At the DFT-r2SCAN level, TlNiMn2O6 (Immm) shows a total spin moment of 5.98 μB/formula unit.
According to DFT-HSE06, LiRaF3 (P63/mmc) has a magnetic moment of 0.00 μB/formula unit.
At the DFT-HSE06 level, CrIn12 (Im-3) (remark: not the ground state) shows a total magnetic moment of 4.28 μB per formula unit.
At the DFT-PBE level, LaMo6Se6S2 (R-3) shows a magnetic moment of 0.00 μB per formula unit.
According to DFT-r2SCAN, CsHf2Zr2N5 (R-3m) has a total magnetic moment of 0.00 μB/formula unit.
According to DFT-r2SCAN, Na2SiTeO6 (R3) has a net moment m per formula unit of 0.00 Bohr magnetons.
According to DFT-PBEsol, SbFeO3 (Pm) (remark: not the ground state) has a net moment of 4.97 μB/formula unit.
According to DFT-r2SCAN, Rb4TiO4 (P-1) has a net magnetic moment of 0.00 μB per formula unit.